Formula, Symmetry, Method, Result
V₂Si₅C₇, No. 160, PET-OMat-S (machine-learned potential), shear modulus (Hill average) 109.2 GPa; Young's modulus (Hill average) 277.1 GPa; elastic constant C11 390.2 GPa; elastic constant C12 109.1 GPa; elastic constant C13 96.30 GPa; elastic constant C33 409.6 GPa
NbRu2Cu, P4/mmm, PET-OMat-S (machine-learned potential), shear modulus (Hill average) 102.3 GPa; Young's modulus (Hill average) 265.2 GPa; elastic constant C11 311.8 GPa; elastic constant C12 137.9 GPa; elastic constant C13 190.0 GPa; elastic constant C33 294.8 GPa
In6N2P3As, Cm, PET-OMat-S (machine-learned potential), shear modulus (Hill average) 31.21 GPa; Young's modulus (Hill average) 81.23 GPa; Poisson's ratio (Hill average) 0.301; Vickers hardness (empirical estimate) 4.712 GPa; longitudinal speed of sound in a polycrystal 4.540 km/s; transverse speed of sound in a polycrystal 2.420 km/s
CoRh, No. 129, MACE-MPA-0 (machine-learned potential), shear modulus (Hill average) 115.8 GPa; Young's modulus (Hill average) 298.1 GPa; elastic constant C11 408.0 GPa; elastic constant C12 102.8 GPa; elastic constant C13 190.5 GPa; elastic constant C33 316.3 GPa